Simulation summary

Fe3PtN in Pm-3m, (110) surface, terminated by half a layer of Fe over FePtN
functional: r²SCAN
mean tensile surface stress (τ_11 + τ_22)/2: 0.6 N/m

Cs3RbNa2P2 in P3m1
functional: SCAN
computed direct gap E_g,dir: 0.781 eV

Ge3AsP2 in C2/m, temperature: 300, mass of: P, mass: 74.9
functional: Boltzmann equation in r²SCAN+rVV10, with P's mass set to 74.9
relative coherence contribution to the lattice thermal conductivity at 300 K (BTE, r2SCAN, one element's mass changed): 0.37 %
r2SCAN BTE 4ph share of heat-carrying phonon scattering at T = 300 K with mass substitution on one element: 5.8 %
κ-weighted median phonon MFP at 300 K with mass substitution on one element (Boltzmann transport, r2SCAN meta-GGA): 104.0 nm
r2SCAN phonon thermal conductivity in the a direction at 300 K from Boltzmann transport theory with one element's mass artificially altered: 5.59 W m⁻¹ K⁻¹
b-axis lattice thermal conductivity at 300 K (BTE, r2SCAN) with the atomic mass of one element changed: 34.99 W m⁻¹ K⁻¹
c-axis lattice thermal conductivity at 300 K from the Boltzmann transport equation in r2SCAN with the atomic mass of one element altered: 7.55 W m⁻¹ K⁻¹

C18H8N5S2 in P2_1/m
functional: r²SCAN+rVV10
C 2p partial density of states at the Fermi level per eV per C atom: 0.094
H 1s partial density of states at the Fermi level per eV per H atom: 0.001
N 2p partial density of states at the Fermi level per eV per N atom: 0.24
S 3p partial density of states at the Fermi level per eV per S atom: 0.42

Na2TlInCl6 in R3
functional: r²SCAN+SOC
VB spin splitting: 4 meV
conduction-electron spin splitting: 28 meV
linear spin-splitting coefficient of the conduction band: 0.24 eV Å

AcScGa2O6 in R-3
functional: r²SCAN
O NQCC (absolute value): 2.43 MHz
highest zero-field quadrupole resonance frequency of the O nuclei: 0.647 MHz

KNa5Br6 in C2/m
functional: r²SCAN+rVV10
distance to the convex hull: 13 meV per atom
crystal binding energy relative to isolated atoms: 3.11 eV atom⁻¹
theoretical density: 3.22 g/cm³

AgNbO3 in Pbcm
functional: HSE06
ΔE_f: -1.94 eV atom⁻¹